r2SCAN predicts that Na2SrPuF8 (I-4m2) has a formation enthalpy of -3.7 eV atom⁻¹. r2SCAN+SOC predicts that monoclinic Cu2SiS3 (Cc) has an intrinsic Seebeck coefficient at 900 K with DOS scattering of -840 μV/K.